DFT results

[HSE06] TlRbI₂Br₂ (No. 52): energy of formation = -0.9 eV per atom
[r2SCAN] Ag4SbS5 (I4/m): elastic constant (C11) = 93.1 GPa, elastic constant (C12) = 51.2 GPa, elastic constant (C13) = 58.5 GPa, elastic constant (C33) = 149 GPa, elastic constant (C44) = 22.3 GPa, elastic constant (C66) = 23.5 GPa
[r2SCAN] Pt₃Nb₂S₈ (No. 55): strongest infrared line = 325 cm-1, strongest infrared line's intensity = 553 km/mol, total infrared intensity = 1395 km/mol, highest polar longitudinal frequency = 405 cm-1
[r2SCAN] PtRhSb₂ (No. 164): resistivity at 300 K = 21 μΩ cm